{"formula": "C1 Ge4 Sn7", "sg": "P3m1, no. 156", "xc": "PBEsol", "density of states within about 0.4 eV of the Fermi level [states/eV per atom]": 0.220}
{"formula": "α-SrTa2O6 (201) surface", "case": "terminated by 2 O over SrO2", "xc": "r2SCAN", "surface energy [J/m2]": 0.98}
{"formula": "Cl3 H3 N1 Sc1", "sg": "P-1, no. 2", "xc": "r2SCAN+rVV10", "elastic constant (C11) [GPa]": 34.3, "elastic constant (C12) [GPa]": 7.0, "elastic constant (C13) [GPa]": 10.4, "elastic constant (C22) [GPa]": 31.2, "elastic constant (C23) [GPa]": 11.9, "elastic constant (C33) [GPa]": 33.1}
{"formula": "In1 Ni4 Sc1", "sg": "F-43m, no. 216", "xc": "r2SCAN", "permittivity at 633 nm (ε1)": -5.0, "permittivity at 633 nm (ε2)": 14}
{"formula": "P-4m2 AlGaAs2(112) [zincblende (110)] on I-42d ZnGeAs2(110), fit 2", "xc": "r2SCAN+rVV10 with dielectric-dependent hybrid r2SCAN band edges", "remark": "not checked against measurements", "valence offset (film less substrate) [eV]": -0.42, "conduction offset (film less substrate) [eV]": 0.46}
{"formula": "Co1 Mg1 Pd6", "sg": "P4/mmm, no. 123", "xc": "r2SCAN", "interband ε2 (0.5 eV)": 65, "interband ε2 (0.75 eV)": 50, "interband ε2 (1 eV)": 42, "interband ε2 (1.25 eV)": 39, "interband ε2 (1.5 eV)": 27, "interband ε2 (2 eV)": 19}
{"formula": "LaIr2/GaAs(001) metal-semiconductor junction", "xc": "r2SCAN with HSE06 band edges", "remark": "this method failed its lab check", "electron barrier [eV]": 0.40, "hole barrier [eV]": 0.82}
{"formula": "Al1 N1", "case": "C_{N}-V_{Al} complex", "xc": "PBE0", "remark": "C_N–v_Al(+5) can rearrange into a lower defect; C_N–v_Al(+5) may not be converged; C_N–v_Al(+4) can rearrange into a lower defect; C_N–v_Al(+4) may not be converged; C_N–v_Al can rearrange into a lower defect", "transition level above valence band (+5/+4) [eV]": 0.46}